{"formula": "NiAl2O4", "sg": "Imma", "case": "(110) surface", "xc": "r2SCAN+U", "specific surface energy [J/m2]": 1.75}
{"formula": "HfZrSn", "sg": "P-62m", "xc": "r2SCAN meta-GGA", "calculated band-gap energy [eV]": 0.00}
{"formula": "MgCoRhSi", "sg": "F-43m", "xc": "r2SCAN meta-GGA", "net spin moment [μB/atom]": 0.00}
{"formula": "Ir6Ga5Al", "sg": "Immm", "xc": "r2SCAN meta-GGA", "mean Bader basin volume V_Bader of Ir [Å³]": 18.7, "mean Bader basin volume V_Bader of Ga [Å³]": 9.7, "mean Bader basin volume V_Bader of Al [Å³]": 4.3}
{"formula": "YH2 (111) (Fm-3m)/Nb3Sn (111) (Pm-3n)", "xc": "r2SCAN+rVV10", "ideal work of separation [J/m2]": 2.27, "shortest interatomic distance across the interface [Å]": 2.02, "V_CPD [eV]": -1.30}
{"formula": "BN (0001) (P63/mmc)/ZnTe (110) (F-43m)", "xc": "r2SCAN+rVV10", "ideal work of separation [J/m2]": 0.22, "shortest interatomic distance across the interface [Å]": 3.63, "interfacial dipole [eV]": -0.16}
{"formula": "Zr3SnS", "sg": "Pnma", "xc": "r2SCAN meta-GGA", "real part of the dielectric constant at a wavelength of 633 nm": -0.38, "ε_2 at 633 nm": 20}
{"formula": "WPt2", "sg": "I4/mmm", "xc": "GAM", "lowest optical phonon frequency at Γ (imaginary shown as negative) [cm⁻¹]": 124.2}
{"formula": "rutile germanium oxide", "case": "V_Ge-F_O", "xc": "HSE06 hybrid DFT", "remark": "the host may rearrange around F_O–v_Ge(0); F_O–v_Ge can rearrange into a lower defect; v_Ge(0) can rearrange into a lower defect; the host may rearrange around v_Ge(0); v_Ge can rearrange into a lower defect", "binding energy (neutral pair from neutral constituents, energy cost of separating the pair) [eV]": 3.86}
{"formula": "aluminium nitride (AlN)", "sg": "P42/mnm", "case": "point defect Al_i", "xc": "r2SCAN with HSE06 band edges", "charge-state transition level (0/-) under the CBM [eV]": 0.44}
{"formula": "InS", "sg": "Pnnm", "case": "+3% uniaxial strain along [100]", "xc": "HSE06 hybrid DFT", "m_e* [m_e]": 0.57, "measured": "unstrained InS (orthorhombic, Pnnm): electron mass = 0.4 m_e"}
{"formula": "C14H14N4S2", "sg": "P21/c", "xc": "r2SCAN+rVV10", "b-axis electron effective mass [m_e]": 1.5, "electron effective mass at 12° from the normal to the bc plane [m_e]": 1.5, "effective electron mass at 12° to the c direction [m_e]": 2.5}